Calculated properties

SevenNet-l3i5 (machine-learned potential) gives Fe₂RhCo₂NiGa₂ [P-4m2, tetragonal] a unit-cell volume of 99.57 Å³, a number of atoms in the cell of 8 and a volume per atom of 12.45 Å³.
PBEsol gives LaYGa₂In₂ [P-3m1, trigonal] a unit-cell volume of 140.9 Å³ and a number of formula units Z of 1.
PBEsol gives YScIn₂N₄ [P2/m, monoclinic] a unit-cell volume of 100.6 Å³ and a number of atoms in the cell of 8.
r2SCAN-L predicts that Nb₂AlC MAX phase has a unit-cell volume (Z = 2) of 116.3 Å³.